First-principles data

Formula, Space group, Method, Result, measured
TiNbFe4, P-3m1, r²SCAN, energy above hull 9 meV/atom; cohesive energy 5.08 eV/atom; states at Fermi level 0.76 per eV per atom; unenhanced Sommerfeld coefficient 10.74 mJ/(mol K²); density 7.45 g/cm³, -
Cs2PaPuS4, P2/m, r2SCAN+rVV10, energy above hull 9 meV/atom; cohesive energy 4.90 eV/atom; states at Fermi level 0.51 per eV per atom; unenhanced Sommerfeld coefficient 9.60 mJ/(mol K²); density 6.12 g/cm³; formation energy with spin-orbit coupling -1.831 eV/atom, -
V3Te4, C2/m, r²SCAN, energy above hull 0.0 meV/atom; cohesive energy 3.89 eV/atom; states at Fermi level 0.60 per eV per atom; unenhanced Sommerfeld coefficient 9.94 mJ/(mol K²); density 6.42 g/cm³; formation energy with spin-orbit coupling -0.588 eV/atom, -
PbSn2Se3, P-3m1, r2SCAN+rVV10, energy above hull 31 meV/atom; cohesive energy 3.53 eV/atom; states at Fermi level 0.008 per eV per atom; unenhanced Sommerfeld coefficient 0.108 mJ/(mol K²); density 6.86 g/cm³; formation energy with spin-orbit coupling -0.473 eV/atom, -
Nb2AlSb3, P-4m2, r²SCAN, energy above hull 24 meV/atom; cohesive energy 4.35 eV/atom; states at Fermi level 0.19 per eV per atom; unenhanced Sommerfeld coefficient 2.76 mJ/(mol K²); density 7.81 g/cm³; formation energy with spin-orbit coupling -0.334 eV/atom, -
Hf2Pd2Au2InAl, P-4m2, r²SCAN, energy above hull 89 meV/atom; cohesive energy 4.86 eV/atom; states at Fermi level 0.41 per eV per atom; unenhanced Sommerfeld coefficient 7.68 mJ/(mol K²); density 13.01 g/cm³; formation energy with spin-orbit coupling -0.653 eV/atom, -
Ti3Ru2Sn3, P-62m, r²SCAN, energy above hull 99 meV/atom; cohesive energy 4.97 eV/atom; states at Fermi level 0.36 per eV per atom; unenhanced Sommerfeld coefficient 6.72 mJ/(mol K²); density 8.22 g/cm³; formation energy with spin-orbit coupling -0.414 eV/atom, -
Hf2Si, P63/mmc, r²SCAN, energy above hull 299 meV/atom; cohesive energy 6.29 eV/atom; states at Fermi level 0.26 per eV per atom; unenhanced Sommerfeld coefficient 1.83 mJ/(mol K²); density 11.71 g/cm³; formation energy with spin-orbit coupling -0.490 eV/atom, "Hf2Si (C16, I4/mcm): density 11.7 g/cm³ (X-ray density); Hf2Si (I4/mcm): formation enthalpy -190 kJ/mol, or -0.65 eV/atom (298 K)"
PtAlTeO6, P42nm, r²SCAN, energy above hull 127 meV/atom; cohesive energy 4.62 eV/atom; states at Fermi level 0.26 per eV per atom; unenhanced Sommerfeld coefficient 5.49 mJ/(mol K²); density 7.55 g/cm³; formation energy with spin-orbit coupling -1.450 eV/atom, -
CaLaMg2, P4/mmm, r²SCAN, energy above hull 17 meV/atom; cohesive energy 2.46 eV/atom; states at Fermi level 0.58 per eV per atom; unenhanced Sommerfeld coefficient 5.44 mJ/(mol K²); density 2.99 g/cm³, -
ZrFe5Ga7, Imm2, r²SCAN, energy above hull 20 meV/atom; cohesive energy 4.00 eV/atom; states at Fermi level 0.44 per eV per atom; unenhanced Sommerfeld coefficient 13.5 mJ/(mol K²); density 7.75 g/cm³, -
Ir2Zn5Ga, Immm, r²SCAN, energy above hull 75 meV/atom; cohesive energy 3.30 eV/atom; states at Fermi level 0.27 per eV per atom; unenhanced Sommerfeld coefficient 5.12 mJ/(mol K²); density 10.41 g/cm³; formation energy with spin-orbit coupling -0.230 eV/atom, -
Mg3MnAu4, P4/mmm, r²SCAN, energy above hull 11 meV/atom; cohesive energy 3.29 eV/atom; states at Fermi level 0.31 per eV per atom; unenhanced Sommerfeld coefficient 5.92 mJ/(mol K²); density 11.02 g/cm³; formation energy with spin-orbit coupling -0.542 eV/atom, -
CoMn3N4, I-42m, r²SCAN, energy above hull 93 meV/atom; cohesive energy 4.55 eV/atom; states at Fermi level 0.43 per eV per atom; unenhanced Sommerfeld coefficient 8.08 mJ/(mol K²); density 5.33 g/cm³, -
quaternary Heusler MnCoNiAl, -, r²SCAN, energy above hull 0.0 meV/atom; cohesive energy 4.55 eV/atom; states at Fermi level 0.20 per eV per atom; unenhanced Sommerfeld coefficient 1.84 mJ/(mol K²); density 7.04 g/cm³, -
Sc3Pd4Zn, R-3m, r²SCAN, energy above hull 21 meV/atom; cohesive energy 4.58 eV/atom; states at Fermi level 0.57 per eV per atom; unenhanced Sommerfeld coefficient 10.80 mJ/(mol K²); density 7.72 g/cm³, -